## Pd4In (space group No. 74)
r2SCAN+rVV10 results
volume of the unit cell (20 atoms): 315.0 Å³

## SrY2Se4 (space group No. 10)
PET-OMAD-S (machine-learned potential) results
volume of the unit cell: 204.7 Å³
number of atoms in the cell: 7